Computed values

crystal	space group	system	theory	E_ads of CO (HSE06+D4) [eV]
KBa2CrTa2O9	P-3m1	(01-12)-oriented surface, slab: large	the study of adsorption in HSE06+D4 (starting from r2SCAN's structures)	-0.44